At the r2SCAN+rVV10 level, α-Bi2Ti4O11 (201) on a cubic GeTe (110) substrate shows a work per unit area to separate the interface into two free surfaces of 0.48 J/m2, a shortest distance across the interface of 1.85 angstrom and an interface dipole Δ of -0.03 eV.

At the r2SCAN+rVV10 level, cubic SiC2N4 (110) on a cubic Ca3SnO (110) substrate shows a work per unit area to separate the interface into two free surfaces of 1.24 J/m2 and a shortest distance across the interface of 2.42 angstrom.

At the r2SCAN+rVV10 level, ZrSi2-type HfGe2 (010) on an orthorhombic SrZrO3 (010) substrate (remark: this method failed a lab check: work of separation) shows a work per unit area to separate the interface into two free surfaces of 1.45 J/m2.

According to r2SCAN+rVV10, Chevrel-phase Mo3Te4 (10-11) on an orthorhombic Mo2C (010) substrate has a work per unit area to separate the interface into two free surfaces of 2.20 J/m2, a shortest distance across the interface of 2.73 angstrom and a work function difference (Mo3Te4 minus Mo2C) of 0.61 eV.